* aluminum orthoarsenate (AlAsO4) (space group Cmmm, No. 65): r2SCAN meta-GGA volume of the unit cell 107.4 Å³, number of formula units Z 2
* hafnium indium gallium boride Hf24In7Ga8B24 (space group P321, No. 150): r2SCAN meta-GGA volume of the unit cell 919.8 Å³, number of formula units Z 1
* beryllium aluminium oxide (BeAl2O4) (space group Fd-3m, No. 227): r²SCAN+rVV10 volume of the unit cell 452.5 Å³, number of formula units Z 8
* Mo2N (space group R-3m): AM05 volume of the unit cell (hexagonal axes) 106.0 Å³, number of atoms in the cell 9
* Ta3Ir3Ge2Si (space group P-6, No. 174): DFT (PBE) volume of the unit cell (Z = 1) 140.3 Å³
* Ag2Al intermetallic (space group C2/c, No. 15): r2SCAN meta-GGA volume of the unit cell (Z = 4) 197.5 Å³, volume per atom 16.46 Å³
* iron nickel arsenide Fe2NiAs (space group I4/mmm, No. 139): PET-OMat-S (machine-learned potential) volume of the unit cell (Z = 2) 97.85 Å³
* magnesium technetium ruthenium boride Mg2TcRuB2 (space group F222, No. 22): r2SCAN meta-GGA volume of the unit cell 637.0 Å³, number of atoms in the cell 48
* yttrium platinum phosphide YPt3P (space group P4mm, No. 99): DFT (PBEsol) volume of the unit cell 85.13 Å³, number of atoms in the cell 5
* NbPt4 intermetallic (space group Imma, No. 74): r2SCAN meta-GGA volume of the unit cell (Z = 4) 318.6 Å³
* titanium tantalum niobium carbide TiTaNbC3 (space group Imm2, No. 44): r2SCAN meta-GGA volume of the unit cell 130.2 Å³, number of atoms in the cell 12
* Ta3NbN4O4 (space group P1, No. 1): WC volume of the unit cell 127.3 Å³, number of atoms in the cell 12, volume per atom 10.61 Å³
* NiAg6Zn intermetallic (space group P4/mmm, No. 123): DFT (PBEsol) volume of the unit cell 123.9 Å³, number of formula units Z 1
* MoReS3Se (space group Pm, No. 6): PBE+D3(BJ) volume of the unit cell (Z = 2) 211.2 Å³
* Nb2CrB2 (space group P4/mbm): DFT (PBEsol) volume of the unit cell 112.1 Å³, number of atoms in the cell 10
* KCu3Ni3Ga(P2O7)4 (space group P1, No. 1): r²SCAN+U volume of the unit cell (44 atoms) 482.7 Å³
* LuAg2 intermetallic (space group I4/mmm, No. 139): optB86b-vdW volume of the unit cell (Z = 2) 119.6 Å³, volume per atom 19.93 Å³
* lanthanum cobalt carbide LaCoC2 (space group Amm2, No. 38): r²SCAN+rVV10 volume of the unit cell 107.9 Å³, number of atoms in the cell 8
* stannic sulfide (SnS2) (space group R-3m, No. 166): DFT-LDA volume of the unit cell (hexagonal axes, 27 atoms) 587.8 Å³, volume per atom 21.77 Å³
* chalcopyrite copper aluminum selenide: r2SCAN meta-GGA volume of the unit cell 345.9 Å³, number of formula units Z 4
* Pd2Te2Se (space group P21/m, No. 11): r2SCAN meta-GGA volume of the unit cell 228.8 Å³, number of formula units Z 2
* Al3B2P2As3 (space group R3m, No. 160): MACE-MPA-0 (machine-learned potential) volume of the unit cell (hexagonal axes) 564.1 Å³, number of formula units Z 3, volume per atom 18.80 Å³
* SbTeBr (space group P3m1, No. 156): MACE-MPA-0+D3(BJ) (machine-learned potential) volume of the unit cell (3 atoms) 101.3 Å³, volume per atom 33.76 Å³
* magnesium cadmium zinc oxide MgCd2Zn3O6 (space group P31m, No. 157): MACE-MPA-0 (machine-learned potential) volume of the unit cell (Z = 1) 165.6 Å³